Simulation summary

crystal	symmetry	functional	remark	result
hexagonal TiSeS	P6₃mc	r2SCAN+rVV10	-	volume of the unit cell (Z = 2) 123.5 Å³
trigonal Ga₄Se₃S	P3m1	SevenNet-l3i5+D3(BJ) (machine-learned potential)	-	volume of the unit cell 189.5 Å³; number of formula units Z 1; volume per atom 23.69 Å³
tetragonal ordered Zr₀.₅Ti₀.₅SiO₄	P4̄m2	SevenNet-l3i5 (machine-learned potential)	-	volume of the unit cell (12 atoms) 269.7 Å³
cubic VW	Fd3̄m	optPBE-vdW	-	volume of the unit cell (Z = 8) 238.1 Å³
tetragonal ordered HfPtCuIn₀.₅Al₀.₅	P4̄m2	r²SCAN	-	volume of the unit cell (8 atoms) 130.3 Å³; volume per atom 16.29 Å³
orthorhombic MgGaNO	Pca2₁	r²SCAN	-	volume of the unit cell (Z = 4) 187.6 Å³
tetragonal K₂NiF₄	I4/mmm	MACE-MPA-0 (machine-learned potential)	not the ground state	volume of the unit cell (Z = 2) 221.6 Å³
half-Heusler TiNiSb	-	LDA	-	volume of the unit cell (12 atoms) 195.9 Å³
triclinic Ac₂Ge₂O₇	P1̄	r²SCAN	-	volume of the unit cell 682.0 Å³; number of formula units Z 4
Li3Ta2BiO9	P-3m1	PBEsol	-	volume of the unit cell 190.8 Å³; number of atoms in the cell 15; volume per atom 12.72 Å³
triclinic Sr₃OI₃Br	P1̄	r2SCAN+rVV10	-	volume of the unit cell (16 atoms) 521.6 Å³; volume per atom 32.60 Å³
orthorhombic CsO	Immm	LDA	-	volume of the unit cell 188.6 Å³; number of atoms in the cell 8
rhombohedral MgSn₂	R3̄m	MS1	-	volume of the unit cell (hexagonal axes, 9 atoms) 246.0 Å³
hexagonal HfWAlC	P6̄m2	PET-OMat-S (machine-learned potential)	-	volume of the unit cell 118.2 Å³; number of atoms in the cell 8
rhombohedral Sr₄SSe₃	R3̄m	r²SCAN	-	volume of the unit cell (hexagonal axes) 720.4 Å³; number of formula units Z 3
tetragonal V₂RuNi₃	P4/mmm	HSE06	-	volume of the unit cell (6 atoms) 69.94 Å³